{"compound": "NaCl-type KH", "method": "r2SCAN meta-GGA", "C_V,m at 50 K [J/(mol K)]": 13.2, "C_V,m at 100 K [J/(mol K)]": 21.4, "C_V,m at 200 K [J/(mol K)]": 30.4, "C_V,m at 298 K [J/(mol K)]": 37.4, "C_V,m at 600 K [J/(mol K)]": 45.8, "C_V,m at 1000 K [J/(mol K)]": 48.2, "experiment": "heat capacity = 37.9 J/(mol K) (298 K)"}
{"compound": "CoIr3", "space_group": "Pmm2", "method": "r2SCAN meta-GGA", "energy above the convex hull [meV atom⁻¹]": 32, "E_coh [eV per atom]": 6.49, "density of states at the Fermi level [per eV per atom]": 0.78, "γ_band [mJ/(mol K²)]": 7.36, "mass density [g/cm^3]": 19.4, "formation energy per atom including spin-orbit coupling [eV per atom]": 0.029}
{"compound": "PdAgO2", "space_group": "P2/m", "system": "(001) surface, 14.0 Å film", "method": "PBEsol+DMFT", "Sommerfeld coefficient [mJ/(mol K²)]": 10.640}
{"compound": "orthorhombic Y2Ir3Ga9", "space_group": "Cmcm", "method": "r2SCAN meta-GGA", "energy above the convex hull [meV atom⁻¹]": 0.0, "E_coh [eV per atom]": 4.68, "density of states at the Fermi level [per eV per atom]": 0.25, "γ_band [mJ/(mol K²)]": 8.4, "mass density [g/cm^3]": 9.93, "formation energy per atom including spin-orbit coupling [eV per atom]": -0.732}
{"compound": "HfPdSb", "space_group": "P-62m", "system": "-0.5% biaxial strain in the (0001) plane", "method": "PBEsol+DMFT", "Sommerfeld coefficient [mJ/(mol K²)]": 6.750}
{"compound": "orthorhombic Sr6MgSi2", "space_group": "Immm", "method": "r2SCAN meta-GGA", "energy above the convex hull [meV atom⁻¹]": 69, "E_coh [eV per atom]": 2.68, "density of states at the Fermi level [per eV per atom]": 0.37, "γ_band [mJ/(mol K²)]": 7.74, "mass density [g/cm^3]": 2.95}
{"compound": "tetragonal ScTi2Al4", "space_group": "I4/mmm", "method": "r2SCAN meta-GGA", "energy above the convex hull [meV atom⁻¹]": 30, "E_coh [eV per atom]": 4.42, "density of states at the Fermi level [per eV per atom]": 0.59, "γ_band [mJ/(mol K²)]": 9.73, "mass density [g/cm^3]": 3.37}
{"compound": "zircon-type YVO4", "method": "r²SCAN, quasi-harmonic to first order, at constant pressure, with the electrons' part, if any", "r2SCAN isobaric heat capacity at room temperature [J/(mol K)]": 111.0, "experiment": "heat capacity = 115 J/(mol K) (zircon, 298 K)"}
{"compound": "D022 NbAl3", "method": "PBEsol+DMFT", "Sommerfeld coefficient [mJ/(mol K²)]": 1.536}
{"compound": "orthorhombic Ba3In2Ge2", "space_group": "Immm", "method": "r2SCAN meta-GGA", "energy above the convex hull [meV atom⁻¹]": 32, "E_coh [eV per atom]": 3.33, "density of states at the Fermi level [per eV per atom]": 0.36, "γ_band [mJ/(mol K²)]": 6.02, "mass density [g/cm^3]": 5.39}
{"compound": "orthorhombic Sc2Mg5Al", "space_group": "Amm2", "method": "r2SCAN meta-GGA", "energy above the convex hull [meV atom⁻¹]": 49, "E_coh [eV per atom]": 2.63, "density of states at the Fermi level [per eV per atom]": 0.58, "γ_band [mJ/(mol K²)]": 10.88, "mass density [g/cm^3]": 2.30}
{"compound": "orthorhombic Hf4NiZn", "space_group": "Cmmm", "system": "lattice fixed to that of Hf4PdZn", "method": "PBEsol+DMFT", "Sommerfeld coefficient [mJ/(mol K²)]": 6.984}